Computed values

VASP (PBEsol with hybrid band edges) gives SnSe, doped with 10^16.3 cm⁻³ Na, grown at 700 °C with anion share 1 a base-10 logarithm of the hole concentration per cm³ of 19.75, a thermal ionisation energy of the acceptor of 0.00163 eV and a dopant chemical potential relative to saturation of -0.983 eV. VASP (PBEsol) predicts that WS2, doped with 10^20 cm⁻³ Nb, grown at 900 °C with anion share 1 has a base-10 logarithm of the hole concentration per cm³ of 20.00, a log10 of the solid solubility limit in atoms/cm³ of 20.74 and a dopant chemical potential relative to saturation of -0.438 eV. Our DFT code (r2SCAN) predicts that ZnTe doped to 10^18.3 cm⁻³ with lithium, grown at 1000 °C in 10^0 bar of hydrogen with the anion chemical potential a fraction 0.55 of the way from the anion-poor to the anion-rich limit, and subsequently annealed at 450 °C has a base-10 logarithm of the hole concentration per cm³ of 18.77, a log10 of the compensating charge density in cm⁻³ of 15.38, a log10 of the solid solubility limit in atoms/cm³ of 20.60 and a dopant chemical potential relative to saturation of -0.773 eV. Our DFT code (r2SCAN) predicts that Ge, doped with 10^20.6 cm⁻³ Ga, grown at 900 °C has a base-10 logarithm of the hole concentration per cm³ of 20.60 and a log10 of the solid solubility limit in atoms/cm³ of 20.94. VASP (PBEsol with hybrid band edges) gives a crystal of GaSe grown at anion share 1 and a temperature of 900 °C, with magnesium doping of 10^16.5 per cm³ a base-10 logarithm of the hole concentration per cm³ of 14.43 and a log10 of the compensating charge density in cm⁻³ of 16.54. Our DFT code (r2SCAN) gives WSe2 doped to 10^17.7 cm⁻³ with niobium and grown at 1100 °C in 10^−2.5 bar of hydrogen with the anion chemical potential a fraction 0.7 of the way from the anion-poor to the anion-rich limit a base-10 logarithm of the hole concentration per cm³ of 17.52, a log10 of the compensating charge density in cm⁻³ of 13.9 and a dopant chemical potential relative to saturation of -1.49 eV. VASP (PBEsol) predicts that SiGe grown at 450 °C with 39% Ge and Ga doping of 10^19.33 cm⁻³ has a base-10 logarithm of the hole concentration per cm³ of 19.33, a log10 of the solid solubility limit in atoms/cm³ of 19.74 and a dopant chemical potential relative to saturation of -0.0895 eV. Our DFT code (r2SCAN) gives CuGaO2:Na ([Na] = 10^20.45 cm⁻³, growth temperature 1100 °C, anion share 1, Cu share 1) a base-10 logarithm of the hole concentration per cm³ of 20.24, a log10 of the compensating charge density in cm⁻³ of 16.19, a log10 of the solid solubility limit in atoms/cm³ of 20.49 and a dopant chemical potential relative to saturation of -0.0128 eV. VASP (PBEsol with hybrid band edges) predicts that ZnTe, doped with 10^18.06 cm⁻³ As, grown at 1000 °C with anion share 0.48 and 10^−1 bar of hydrogen, annealed at 500 °C has a base-10 logarithm of the hole concentration per cm³ of 17.91, a log10 of the compensating charge density in cm⁻³ of 14.99 and a dopant chemical potential relative to saturation of -0.613 eV. Our DFT code (r2SCAN) predicts that a crystal of ZnTe grown at anion share 0.3 and a temperature of 700 °C, with phosphorus doping of 10^17.9 per cm³ has a base-10 logarithm of the hole concentration per cm³ of 17.79, a thermal ionisation energy of the acceptor of 0.0447 eV and a dopant chemical potential relative to saturation of -0.830 eV. VASP (PBEsol with hybrid band edges) predicts that 1200 °C-grown Si with 10^19.5/cm³ Ga doping has a base-10 logarithm of the hole concentration per cm³ of 19.50, a thermal ionisation energy of the acceptor of 0.0431 eV and a dopant chemical potential relative to saturation of -0.286 eV. VASP (PBEsol) predicts that a crystal of GaAs grown at anion share 0.6 and a temperature of 1000 °C, with magnesium doping of 10^17.8 per cm³ has a base-10 logarithm of the hole concentration per cm³ of 17.75, a thermal ionisation energy of the acceptor of 0.0202 eV, a log10 of the solid solubility limit in atoms/cm³ of 19.99 and a dopant chemical potential relative to saturation of -0.825 eV.